Calculated properties

Within HISS, KRh(CN)2 (Amm2) is found to have a calculated band gap by HISS of 1.39 eV and a calculated excess of the least direct gap over the band gap by HISS of 0.22 eV. Within HISS, Cs<sub>34</sub>Sr<sub>7</sub>S<sub>24</sub> (cesium strontium sulfide) (P1, #1) is found to have a calculated band gap by HISS of 3.31 eV and a calculated excess of the least direct gap over the band gap by HISS of 0.00 eV. half-Heusler LiInSn (F-43m) was studied in HISS, where its calculated band gap by HISS equals 0.29 eV and its calculated excess of the least direct gap over the band gap by HISS equals 0.07 eV. Hg<sub>3</sub>Ge<sub>3</sub>Si<sub>5</sub>O<sub>17</sub> (P1, #1) was studied in HISS, where its calculated band gap by HISS equals 3.39 eV and its calculated excess of the least direct gap over the band gap by HISS equals 0.07 eV. CaSnSiS4 (Pnma) was studied in HISS, where its calculated band gap by HISS equals 3.44 eV and its calculated excess of the least direct gap over the band gap by HISS equals 0.16 eV. Within HISS, CoCrN<sub>2</sub> (cobalt chromium nitride) (Pna2<sub>1</sub>, #33) is found to have a calculated band gap by HISS of 1.71 eV and a calculated excess of the least direct gap over the band gap by HISS of 0.05 eV.